Calculated properties

Within DFT (r2SCAN), Sr4PbO6 in R-3c (remark: doubtful: two programs disagree under PBEsol) is found to have a hole mass (harmonic mean over directions) of 2.374 m_e. elemental selenium in C2/c, No. 15 was studied in r²SCAN+D3(BJ) (remark: doubtful: it relaxed to a cell whose proportions differ from the given one's by over 8%), where its hole mass (harmonic mean over directions) equals 0.507 m_e. Measurements on Se (trigonal, P3121) find a hole mass of 1.4 m_e (density-of-states). Within DFT (r2SCAN), YGaSe$_2$ in R-3m, No. 166 is found to have a hole mass (harmonic mean over directions) of 0.213 m_e. Within DFT (r2SCAN), Li2B2STe2Se in C2 is found to have a hole mass (harmonic mean over directions) of 0.357 m_e. sanmartinite (zinc tungstate) (keeping the MnWO4 lattice) was studied in DFT-PBEsol (remark: doubtful), where its hole mass (harmonic mean over directions) equals 1.578 m_e. Within DFT (r2SCAN), AgScPbO$_4$ in I-4, No. 82 (remark: doubtful) is found to have a hole mass (harmonic mean over directions) of 3.614 m_e. GaPSiS in P3m1, No. 156 was studied in r²SCAN+D3(BJ), where its hole mass (harmonic mean over directions) equals 0.438 m_e. Ba2SrCaTa2O9 in P-3m1 was studied in r²SCAN+D3(BJ), where its hole mass (harmonic mean over directions) equals 1.457 m_e and its highest zone-centre vibration of the computed cell equals 856.5 cm⁻¹. Within DFT-PBEsol, sodium hexafluorotantalate in P4$_2$/mcm, No. 132 (shear strain of +6.75% between the [001] and [110] directions) is found to have a hole mass (harmonic mean over directions) of 4.966 m_e, an energy relative to the unstrained cell of 0.166 meV/atom and a shear stress of 0.156 GPa. Within DFT-PBEsol, BaGe$_2$O$_3$ in Imma, No. 74 is found to have a hole mass (harmonic mean over directions) of 0.433 m_e, a shear modulus (Hill average) of 14.33 GPa, a Young's modulus (Hill average) of 38.82 GPa, a Poisson's ratio (Hill average) of 0.355 and a longitudinal speed of sound in a polycrystal of 3.562 km/s. PbSc$_2$HfO$_6$ in R3, No. 146 was studied in optB88-vdW, where its hole mass (harmonic mean over directions) equals 8.061 m_e. AuAlTe$_2$ in I-42d, No. 122 was studied in AM05 (remark: doubtful: the gap is so narrow that the bands may be inverted), where its hole mass (harmonic mean over directions) equals 0.078 m_e. Within DFT (r2SCAN), NaInTiF$_6$ in P312, No. 149 is found to have a hole mass (harmonic mean over directions) of 1.605 m_e. Rb$_2$Be$_2$BrCl$_5$ in Cm, No. 8 was studied in DFT-PBEsol, where its hole mass (harmonic mean over directions) equals 1.857 m_e, its highest zone-centre vibration of the computed cell equals 629.3 cm⁻¹ and its energy of mixing from RbBeCl3 and RbBeBr3 in the Cmc21 structure equals 4.251 meV/atom. Within HLE17, Sr$_2$CaTe$_3$ in P-3m1, No. 164 is found to have a hole mass (harmonic mean over directions) of 0.453 m_e. Ca$_2$HgO$_3$ in R-3m, No. 166 was studied in SCAN+rVV10, where its hole mass (harmonic mean over directions) equals 1.141 m_e. Within DFT-PBEsol, MgCd$_7$Te$_8$ in I-42m, No. 121 is found to have a hole mass (harmonic mean over directions) of 0.176 m_e. Within TM, Ca$_3$AsFBr$_2$ in P4/mmm, No. 123 is found to have a hole mass (harmonic mean over directions) of 0.369 m_e. Within DFT (r2SCAN), CdMg$_4$SeTe$_4$ in Imm2, No. 44 is found to have a hole mass (harmonic mean over directions) of 0.487 m_e, a shear modulus (Hill average) of 14.16 GPa, a Young's modulus (Hill average) of 37.98 GPa, a Poisson's ratio (Hill average) of 0.341 and a longitudinal speed of sound in a polycrystal of 3.795 km/s. Within DFT (LDA), 8H-SiC in P63mc (-2.4% biaxial strain in the (11-20) plane) is found to have a hole mass (harmonic mean over directions) of 0.605 m_e, an energy relative to the unstrained cell of 21.22 meV/atom and a mean in-plane stress, positive in tension of -14.20 GPa. When unstrained SiC (phase not stated) is measured, the hole mass is 1 m_e. Ca3SnF2 in Cmcm was studied in r²SCAN+D3(BJ) (remark: doubtful), where its hole mass (harmonic mean over directions) equals 0.572 m_e. Within HLE16, BaMgAg$_2$V$_2$O$_8$ in P-3, No. 147 (remark: doubtful) is found to have a hole mass (harmonic mean over directions) of 5.075 m_e. Within BLYP, AgAlTeSe in I2$_1$2$_1$2$_1$, No. 24 is found to have a hole mass (harmonic mean over directions) of 0.370 m_e. KAu$_2$As in Cmcm, No. 63 was studied in HLE16 (remark: doubtful), where its hole mass (harmonic mean over directions) equals 1.022 m_e. Within r²SCAN+rVV10, BaZnH$_2$O$_2$At$_2$ in Cm, No. 8 is found to have a hole mass (harmonic mean over directions) of 1.078 m_e. Within DFT (LDA), Pb2Al2O5 in Immm is found to have a hole mass (harmonic mean over directions) of 1.855 m_e. MgCdZnS$_3$ in Imm2, No. 44 was studied in optPBE-vdW, where its hole mass (harmonic mean over directions) equals 0.496 m_e. Within DFT (r2SCAN), Ga$_2$AlAs$_2$P in Imm2, No. 44 is found to have a hole mass (harmonic mean over directions) of 0.207 m_e, a shear modulus (Hill average) of 49.82 GPa, a Young's modulus (Hill average) of 123.5 GPa, a Poisson's ratio (Hill average) of 0.239 and a Vickers hardness (empirical estimate) of 7.523 GPa. Within DFT (r2SCAN), NaLi2AsBr6 in R-3 is found to have a hole mass (harmonic mean over directions) of 2.641 m_e. Within GLLB-SC, COSe in R3m, No. 160 (ε$_{biax}$ = +4.5% in the (10-10) plane, all other strains zero) (remark: doubtful) is found to have a hole mass (harmonic mean over directions) of 3.234 m_e. ScGa$_2$AlN$_4$ in I-4, No. 82 was studied in DFT (r2SCAN), where its hole mass (harmonic mean over directions) equals 2.661 m_e. CsKPdH2 in I4mm was studied in M11-L, where its hole mass (harmonic mean over directions) equals 2.511 m_e.